First-principles data

According to r2SCAN meta-GGA, the (010) surface of InVO₄ (indium vanadate) (space group Pban) has a surface energy of 0.4 J/m2.

At the PET-OMAD-S (machine-learned potential) level, the (010) surface of Sc₆Ir₅Pt (space group Cmmm) (slab thickness = 6.6 Å) shows a surface energy of 1.9 J/m2.